barium aluminum pentafluoride (BaAlF₅) in C2/c, No. 15 was studied in r2SCAN, where its magnitude of e²qQ/h at the Al site equals 9.47 MHz and its highest Al NQR frequency equals 2.84 MHz.